First-principles data

With PBE, we obtain for ScY₂AlO₆ in P6̄m2, No. 187 a unit cell volume of 128.9 Å³, a number of formula units Z of 1 and a volume per atom of 12.89 Å³. With r2SCAN+rVV10, we obtain for strontium stannate (SrSnO₃) in R3̄, No. 148 a unit cell volume (hexagonal axes, Z = 6) of 437.4 Å³ and a volume per atom of 14.58 Å³. With r2SCAN, we obtain for verbeekite (palladium diselenide) a unit cell volume (Z = 4) of 252.1 Å³. Calculations on GaTiSbO₆ in P2₁2₁2, No. 18 with r2SCAN+rVV10 yield a unit cell volume (36 atoms) of 381.6 Å³. Calculations on SnMgS₂ in P4/mmm, No. 123 with rVV10 yield a unit cell volume (Z = 1) of 88.99 Å³. Calculations on Sn4GeSeTe4 in R3m with PBEsol yield a unit cell volume (hexagonal axes) of 874.6 Å³ and a number of formula units Z of 3. Calculations on B1 yttrium bismuthide with LAK yield a unit cell volume (Z = 4) of 264.1 Å³. With r2SCAN+U, we obtain for VSi₂O₆ in C2/c, No. 15 a unit cell volume of 409.0 Å³ and a number of formula units Z of 4. With PBEsol, we obtain for La3Au2Ag3 in P-62m a unit cell volume (Z = 1) of 195.8 Å³. With PBEsol, we obtain for Y3TaO7 in Cmcm a unit cell volume (Z = 4) of 570.9 Å³. With PET-OMAD-S (machine-learned potential), we obtain for Nb₂MoSi₆ in C222, No. 21 a unit cell volume of 251.8 Å³, a number of atoms in the cell of 18 and a volume per atom of 13.99 Å³. Calculations on zirconium disulfide (ZrS₂) in P6₃mc, No. 186 with rVV10 yield a unit cell volume of 140.1 Å³ and a number of formula units Z of 2. With SevenNet-l3i5+D3(BJ) (machine-learned potential), we obtain for LuScH₂Br₄ in P6̄m2, No. 187 a unit cell volume of 158.3 Å³ and a number of formula units Z of 1. With r2SCAN+rVV10, we obtain for Sc₂Si₂N₄Se in P2₁/c, No. 14 a unit cell volume of 1017 Å³ and a number of atoms in the cell of 72. Calculations on GaIn₃Sb₄ in Amm2, No. 38 with PET-OMat-S (machine-learned potential) yield a unit cell volume of 559.1 Å³, a number of formula units Z of 2 and a volume per atom of 34.94 Å³. Calculations on Cs₂TiPAs in Immm, No. 71 with PBE yield a unit cell volume (10 atoms) of 509.8 Å³.